{"compound": "AlAuMnNi", "space_group": "#47", "method": "r²SCAN", "remark": "not the ground state; doubtful: it relaxed to a cell whose proportions differ from the given one's by over 8%", "orbital moment of the most magnetic element [μB]": 0.006, "Poisson's ratio (Hill)": 0.355, "polycrystalline longitudinal sound velocity [km s⁻¹]": 4.526, "transverse elastic wave velocity in the polycrystal [km s⁻¹]": 2.145, "elastic-constant Debye temperature T_D [K]": 297.3}
{"compound": "Ba2In5As5", "space_group": "Pnma", "method": "r²SCAN+rVV10 and r²SCAN", "frequency of the strongest IR mode [1/cm]": 169, "absolute infrared intensity of the most intense band [km/mol]": 848, "sum of IR intensities [km/mol]": 3370, "frequency of the highest polar LO mode [1/cm]": 216}
{"compound": "Ag2Au3", "space_group": "#139", "method": "r²SCAN", "N_4d(E_F) of Ag in states/(eV·Ag atom)": 0.043, "N_5d(E_F) of Au in states/(eV·Au atom)": 0.078}
{"compound": "KLi6BiO6", "space_group": "R-3m", "method": "HSE", "calculated energy separation between the highest filled and lowest empty states [eV]": 3.188}
{"compound": "C10H6Ag2N10O6", "space_group": "#15", "method": "r²SCAN+rVV10", "C11 [GPa]": 50.9, "C12 [GPa]": 25.1, "C13 [GPa]": 16.2, "C22 [GPa]": 39.3, "C23 [GPa]": 21.5, "C33 [GPa]": 30.6}
{"compound": "Ru3Ga2Al", "space_group": "Cmmm", "system": "(010) surface, 12.7 Å film", "method": "TM", "remark": "doubtful: it includes the strain energy of another functional's geometry", "surface energy σ [J/m²]": 2.30}
{"compound": "NASICON CuO12P3Ti2", "method": "r²SCAN", "in-plane (ab) electron effective mass [m_e]": 12, "effective mass of electrons along the crystallographic c axis [m_e]": 2.6}
{"compound": "Au2CdGa2La", "space_group": "#164", "system": "[0001] axis strained uniaxially by +1.5%", "method": "MACE-MPA-0 (machine-learned potential)", "mean atomic volume [Å³ per atom]": 21.7}